r2SCAN+rVV10 predicts that RbLuCuTe3 (rubidium lutetium copper telluride) (Cmcm) has a conventional cell volume of 755.8 Å³ and a number of atoms in the cell of 24. r2SCAN+rVV10 predicts that Hf12Sc16CsB6S24 (P2/m) has a conventional cell volume (59 atoms) of 1056 Å³.